We ran r2SCAN+rVV10 on the ZrO₂ (110) (Pca2₁)/K₃AuO (110) (Pm-3m) interface and found that its work of separation is 1.72 J/m², its shortest distance across is 1.96 Å and its interface dipole is 3.95 eV.
When orthorhombic YRuGa (Pnma, no. 62) is calculated with r²SCAN (remark: metallic, and in good metals electrons carry most of the heat), the bulk over shear modulus is 3.11, the longitudinal sound speed is 4.66 km/s, the transverse sound speed is 2.21 km/s, the mean sound speed is 2.49 km/s, the Debye temperature is 278 K and the minimum lattice thermal conductivity is 0.71 W/(m K).
When AgIrF5 (C2/c) is calculated with r²SCAN, the distance to the next valence band of its spin is 0.12 eV.
We ran r²SCAN on Sr2Cu3O5 (Cmmm) and found that its theoretical band gap is 0.59 eV.
We ran r2SCAN+U+rVV10 on FrFe2Cl8 (C2/m) and found that its field gradient Vzz (Fr) is 10.6 ×10²¹ V/m², its field gradient's asymmetry (Fr) is 0.17, its field gradient Vzz (Fe) is 4.49 ×10²¹ V/m² and its field gradient's asymmetry (Fe) is 0.69.
We ran GGA-PBEsol on CaBeZnTe3 (P3m1) and found that its lowest optical phonon at the zone centre (negative if imaginary) is 16.65 cm⁻¹, its mean electronic relative permittivity is 7.180 and its long-wavelength refractive index (mean over directions) is 2.680.
We ran r²SCAN on hexagonal NbCrGe (P-62m, no. 189) and found that its nearest neighbours (Cr–Ge) is 2.47 Å and its nearest neighbours (Nb–Ge) is 2.71 Å.
We ran r²SCAN on hexagonal V₄GaAsN₂ (P-6m2, no. 187) and found that its interband ε2 (3 eV) is 15 and its interband ε2 (5 eV) is 13.
We ran HSE06 on rhombohedral CsNa₂GdBr₆ (R3, no. 146) and found that its theoretical least direct gap is 5.39 eV.
When the (11-20) surface of CoCu5Sn6 (R-3) (3.5 Å film) is calculated with BEEF-vdW (remark: doubtful), the density of states within about 0.2 eV of the Fermi level is 0.496 states/eV per atom.
We ran r²SCAN on trigonal CePdSbH (P3m1, no. 156) and found that its sizes of spin moments (with spin-orbit coupling, Ce) is 0.91 μB.
When trigonal AgTeF₆ (P-31c, no. 163) is calculated with r²SCAN, the sunlight absorbed by an opaque piece is 77 %, the daylight through a 10 nm film is 93 %, the width of hyperbolic range is 0.09 eV and the mean interband ε2 from 800 to 2500 nm is 0.89.
When RbSrGaF6 (P312) is calculated with r²SCAN, the field gradient Vzz (F) is 8.37 ×10²¹ V/m² and the field gradient's asymmetry (F) is 0.15.
We ran GGA-PBEsol on tetragonal KSr₃Zn₂ (P4mm, no. 99) and found that its volume is 37.4 Å³/atom.
We ran GGA-PBEsol on B4N2PBi (Cm) and found that its energy of formation is 0.05 eV/atom.
We ran r²SCAN on tetragonal La₂Pd₅Si (I4mm, no. 107) and found that its interband ε2 (0.5 eV) is 43, its interband ε2 (0.75 eV) is 71, its interband ε2 (1 eV) is 55, its interband ε2 (1.25 eV) is 34, its interband ε2 (1.5 eV) is 25 and its interband ε2 (2 eV) is 14.
We ran r2SCAN+rVV10 on tetragonal CuGa₂AsS₂ (I-4m2, no. 119) and found that its shear modulus is 41 GPa and its Young's modulus is 105 GPa.
We ran r2SCAN+U on CaCoF6 (R-3) and found that its energy of formation is -2.70 eV/atom.
When hexagonal LaSc₂Zn₆ (P6/mmm, no. 191) is calculated with r²SCAN, the interband ε2 (0.5 eV) is 86, the interband ε2 (0.75 eV) is 46, the interband ε2 (1 eV) is 34, the interband ε2 (1.25 eV) is 27, the interband ε2 (1.5 eV) is 21 and the interband ε2 (2 eV) is 14.
When nine-layer rhombohedral BaRuO₃ is calculated with r²SCAN, the elongation of the equilibrium shape is 1.28, the flatness of the equilibrium shape is 1, the share of the equilibrium shape on its main form of face is 49.9 %, the mean surface energy of the equilibrium shape is 0.94 J/m², the formation energy of a 5 nm particle is -1.937 eV per atom and the sphericity of the equilibrium shape is 0.91.
When monoclinic Rh₄Ge₃P (Pm, no. 6) is calculated with r²SCAN, the colour CIELAB (L*) is 76, the colour CIELAB (a*) is -1, the colour CIELAB (b*) is 1 and the colour CIELAB (C*) is 2.
When Ba2Al6O11 (Pnnm) is calculated with r²SCAN, the gap slope with pressure is 48.7 meV/GPa, the theoretical gap slope with log volume is -6.13 eV, the theoretical least direct gap slope with log volume is -6.10 eV and the hydrostatic bulk modulus is 126 GPa.
When La_Ba in cubic ordered Ba₀.₂₅Sr₀.₇₅F₂ (Pm-3m, no. 221) is calculated with r2SCAN with HSE06 band edges (remark: further charges may be stable), the unpaired electrons (charge +1) is 0.00 and the unpaired electrons (charge 0) is 1.
When hexagonal LaHgGa (P6₃/mmc, no. 194) (cell parameters taken from LaZnGa) is calculated with GGA-PBEsol, the theoretical band gap is 0.00 eV.